Compound	Space group	Case	Method	Remark	Result
orthorhombic Si2N2O	Cmc21	v_N defect	HSE06 hybrid DFT	v_N can rearrange into a lower defect; at or just beyond a band edge in HSE06	transition level above valence band (-2/-3) 6.73 eV; transition level below conduction band (-2/-3) -0.12 eV
Ta15Ru	Pm-3m	at 10 GPa	AM05	-	density of states within about 0.4 eV of the Fermi level 1.113 states/eV per atom
HfTiSe2Te2	Cm	sheet, 3 layers	r2SCAN+rVV10	-	theoretical band gap 0.00 eV
tetragonal MgMnN2	I-42d	double counting: following, bands: r2scan, kelvin: 600	r2SCAN+DMFT at 600 K	-	magnetic ions' share of the states at the poorer edge of the gap by DMFT, taken as 0 if there is no gap or a wide band sets it 0.00 %
monoclinic Cd2Sn2AsP3	C2	As_P defect, 4c site (0.25, 0.26, 0.74), most favorable growth conditions for this defect	r2SCAN+rVV10 with HSE06 band edges	-	formation energy with Fermi level at valence band top (charge 0) 0.00 eV
BaMn2PN	Cmcm	-	r2SCAN meta-GGA	-	quadrupole coupling size (Mn) 46.7 MHz; highest NQR line (Mn) 13.7 MHz; field gradient Vzz (P) -0.88 ×10²¹ V/m²; field gradient's asymmetry (P) 0.99; field gradient Vzz (N) 0.128 ×10²¹ V/m²; field gradient's asymmetry (N) 0.12
tetragonal Li2BeGeSe4	I-4	-	TASK	-	theoretical band gap 2.81 eV
tetragonal Al2S3	I41/amd	S_Al defect, 16h site at (0, 0.02, 0.67), under the most favorable growth conditions for the defect	r2SCAN with HSE06 band edges	-	formation energy with Fermi level at valence band top (charge +1) 0.77 eV; formation energy with Fermi level at valence band top (charge 0) 1.74 eV; formation energy with Fermi level at valence band top (charge -1) 3.14 eV